With PBEsol+DMFT at 600 K with a fixed double counting, we obtain for η-CCr3Nb3 a minimum of the magnetic-ion character at the VBM and at the CBM (DMFT, 0 if gapless or if the gap is set by a wide band) of 0.00 % and a mean long-time local moment on chromium in dynamical mean-field theory of 0.20 μB.